Computed values

| Crystal | Space group | Functional | Result |
|---|---|---|---|
| tetragonal Pd₃MnY₂Si₄ | P4̄m2, No. 115 | r2SCAN | cell volume V (Z = 1) 169.7 Å³ |
| orthorhombic ordered Zr₀.₅Ti₀.₅S₂ | P2₁2₁2, No. 18 | PET-OMat-S (machine-learned potential) | unit cell volume (12 atoms) 253.2 Å³ |
| orthorhombic Sn₄Ba₄O₁₁ | Amm2, No. 38 | r2SCAN | unit cell volume 579.5 Å³; number of formula units Z 2 |
| monoclinic Sb₂Se₃ | C2/m, No. 12 | PET-OMat-S+D3(BJ) (machine-learned potential) | cell volume V 534.8 Å³; number of formula units Z 4 |
| Sr2LuWO6 | C2/m | r2SCAN+D3(BJ)-ATM | unit cell volume 270.0 Å³; number of formula units Z 2; volume per atom 13.50 Å³ |
| monoclinic ordered Si₀.₅Sn₀.₅ | C2/c, No. 15 | PBE | unit cell volume 438.8 Å³; number of atoms in the cell 16 |
| monoclinic Ti₂WHfSi₄ | Pm, No. 6 | HISS+SOC | volume of the unit cell (8 atoms) 117.6 Å³ |
| orthorhombic GeSiCSn | Pmm2, No. 25 | PBEsol | unit-cell volume 73.41 Å³; number of formula units Z 1 |
| monoclinic Ni₈PtCo₂ | C2/m, No. 12 | PBEsol | cell volume V (22 atoms) 239.0 Å³ |
| HfPdAs | P-62m | r2SCAN | conventional cell volume 152.3 Å³; number of atoms in the cell 9 |
| NiAg2Cu3 | P2/m | optB86b-vdW | unit cell volume (Z = 1) 79.98 Å³ |
| tetragonal HgCd₂MgTe₄ | I4̄2m, No. 121 | LDA | unit cell volume 525.1 Å³; number of formula units Z 2; volume per atom 32.82 Å³ |
| orthorhombic Ni₃NbTa₂B₃ | Amm2, No. 38 | PBE | unit cell volume (18 atoms) 200.0 Å³ |
| cubic NiCu₇ | Fm3̄m, No. 225 | PET-OMat-S (machine-learned potential) | volume of the unit cell 372.0 Å³; number of formula units Z 4; volume per atom 11.62 Å³ |
| monoclinic TaHfZr₂C₂N₂ | C2/m, No. 12 | PET-MAD-S 1.6 (machine-learned potential) | conventional cell volume 386.2 Å³; number of atoms in the cell 32 |
| AuGa4AlSb6 | P3m1 | r2SCAN+D3(BJ)+SOC | conventional cell volume 341.4 Å³; number of formula units Z 1 |
| orthorhombic InCuMg | Pnma, No. 62 | r2SCAN | volume of the conventional unit cell 235.3 Å³; number of formula units Z 4; volume per atom 19.61 Å³ |
| hexagonal Bi₂MnSc₆ | P6̄2m, No. 189 | r2SCAN | unit cell volume 214.0 Å³; number of formula units Z 1 |
| monoclinic ReCoSr₂O₆ | P2₁/c, No. 14 | r2SCAN | unit-cell volume 243.4 Å³; number of formula units Z 2 |
| tetragonal Au₁₁AgCu₁₀Ni₂ | P4/mmm, No. 123 | r2SCAN | unit-cell volume (48 atoms) 691.7 Å³; volume per atom 14.41 Å³ |
| monoclinic Ga₃Ni₂Ca₂ | C2/m, No. 12 | r2SCAN | unit-cell volume 255.1 Å³; number of atoms in the cell 14; volume per atom 18.22 Å³ |
| monoclinic RuHgCu₂Se₄ | P2₁/m, No. 11 | r2SCAN+rVV10 | cell volume (16 atoms) 318.9 Å³ |
| spinel CdY₂S₄ | Fd3̄m, No. 227 | r2SCAN+rVV10 | unit cell volume 1407 Å³; number of atoms in the cell 56; volume per atom 25.13 Å³ |
| orthorhombic MoNbSe₄ | Pmma, No. 51 | r2SCAN+D3(BJ)-ATM | unit cell volume (Z = 2) 258.0 Å³; volume per atom 21.50 Å³ |